DFT results

compound & space group & theory & result \\
\hline
Tl4InI5 & Immm & DFT-PBEsol & cell volume (20 atoms) 810.3 Å³; volume per atom 40.51 Å³ \\
Ca6YMn(BO3)6 & P-1 & r2SCAN+U & unit cell volume 368.0 Å³; number of atoms in the cell 32 \\
InGaSTe & P1 & rVV10 & unit cell volume 114.8 Å³; number of formula units Z 1 \\
Fr$_{2}$TlInCl$_{6}$ & Fm$\bar{3}$m & DFT-r2SCAN & volume of the conventional unit cell (40 atoms) 1381 Å³ \\
TiPdGe & P-62m & r2SCAN+rVV10 & unit cell volume 138.6 Å³; number of formula units Z 3; volume per atom 15.40 Å³ \\
Mn$_{2}$O(BO$_{3}$) & P2$_{1}$/c & DFT-HSE06 & unit-cell volume (Z = 4) 288.4 Å³ \\
Ca2SiTe4 & P21/m & DFT-HSE06 & unit cell volume 451.4 Å³; number of formula units Z 2 \\
NbVO$_{5}$ & Pna2$_{1}$ & DFT-r2SCAN & conventional cell volume (28 atoms) 459.5 Å³; volume per atom 16.41 Å³ \\
Zr$_{3}$ZnC & Pm$\bar{3}$m & DFT (LDA) & unit-cell volume (Z = 1) 86.77 Å³; volume per atom 17.35 Å³ \\
Mn$_{2}$HfO$_{6}$ & P$\bar{3}$1m & r2SCAN+U & conventional cell volume 92.43 Å³; number of formula units Z 1 \\
MgCdSi$_{2}$SbAs$_{3}$ & P1 & DFT-r2SCAN & cell volume 201.4 Å³; number of atoms in the cell 8 \\
Ti$_{6}$VRh$_{5}$ & Cmmm & DFT-r2SCAN & unit-cell volume 350.9 Å³; number of atoms in the cell 24 \\
MoRu$_{2}$Zn & Fm$\bar{3}$m & DFT-r2SCAN & cell volume V 223.9 Å³; number of atoms in the cell 16; volume per atom 13.99 Å³ \\
Zr$_{3}$PdZn$_{2}$ & P4/mmm & r2SCAN+D3(BJ)-ATM & unit cell volume (6 atoms) 109.2 Å³ \\
ordered Ga$_{0.8}$Al$_{0.2}$As & R3m & DFT-r2SCAN & unit cell volume (hexagonal axes) 683.1 Å³; number of atoms in the cell 30 \\
BaHOBr & P3m1 & MACE-MPA-0 (machine-learned potential) & unit-cell volume 92.49 Å³; number of formula units Z 1; volume per atom 23.12 Å³ \\
Ca$_{2}$SSe & R$\bar{3}$m & rSCAN & unit cell volume (hexagonal axes) 294.5 Å³; number of formula units Z 3; volume per atom 24.54 Å³ \\
NbW$_{5}$Ta$_{2}$ & I4/mmm & r2SCAN+SOC & cell volume 264.6 Å³; number of atoms in the cell 16 \\
LuCoC$_{2}$ & P4/nmm & DFT-r2SCAN & unit cell volume 85.28 Å³; number of formula units Z 2 \\
Mg$_{4}$SSe$_{3}$ & P3m1 & DFT-PBEsol & volume of the unit cell 201.6 Å³; number of formula units Z 1 \\
FeO$_{2}$I & C2/m & DFT-r2SCAN & conventional cell volume 114.8 Å³; number of formula units Z 2 \\
FeCo3Ge & R3m & DFT-r2SCAN & unit cell volume (hexagonal axes) 172.5 Å³; number of atoms in the cell 15 \\
Ca$_{3}$Ir$_{4}$Ge$_{4}$ & I$\bar{4}$3m & DFT-r2SCAN & unit cell volume 435.8 Å³; number of formula units Z 2 \\
Hf$_{2}$Ga$_{3}$Si & Fddd & DFT-r2SCAN & volume of the conventional unit cell 831.3 Å³; number of atoms in the cell 48 \\